DFT results

Calculations on amorphous Sn61Ga18In12Zn9 oxide with r2SCAN with HSE06's shift (remark: a learned potential made the glass) yield a RI at 633 nm of 2.061.